r2SCAN predicts that cubic perovskite BaNbO3 has a shear modulus of 99.2 GPa, a Young's modulus of 253 GPa, a Poisson ratio of 0.27, a density of 6.70 g/cm³, a hydrostatic bulk modulus of 185 GPa and a universal anisotropy index of 0.13.
r²SCAN+rVV10 predicts that cubic AgAlCr4Te8 (F-43m) has a bulk over shear modulus of 2.40, a longitudinal sound speed of 3.91 km/s, a transverse sound speed of 2.02 km/s, a mean sound speed of 2.26 km/s, a Debye temperature of 225 K and a minimum lattice thermal conductivity of 0.49 W/(m K).